Simulation summary

At the RPA+ on HSE06's orbitals level, calcium hopping between interstitial positions in polar orthorhombic HfO2 (q=+2) (remark: r2SCAN's barrier changed by +0.47 eV from the smaller supercell to the larger, so it may not be converged in the cell's size; r2SCAN's value in the smaller cell, where this and the later corrections are taken, differs from the larger cell's by 0.48 eV; this method missed its lab check) shows an E_mig for diffusion along [0 0 1] of 2.25 eV.

According to r²SCAN, Ti3MoC3 (space group Cmcm) has an average interband ε₂ between 800 and 2500 nm of 36.

According to r²SCAN, HfTa5C5 (space group C2/m, No. 12) has an elastic constant C44 of 155 GPa, an elastic constant C55 of 198 GPa, an elastic constant C66 of 153 GPa, an elastic constant C15 of -29.9 GPa, an elastic constant C25 of -0.3 GPa and an elastic constant C35 of 33.5 GPa.

According to r²SCAN, La5Al4 (space group C2/m, No. 12) has a small-sphere absorption in water over the 400–700 nm range of 16 μm²/μm³ and a small-sphere absorption in water over the 700–1350 nm range of 4.3 μm²/μm³.